1. half-Heusler HfPdSn (No. 216), at 0.5 GPa: PBEsol on HSE06 bands + spin-orbit coupling electron mobility at 300 K (mean over directions) 230.2 cm²/(V s), hole mobility at 300 K (mean over directions) 116.1 cm²/(V s)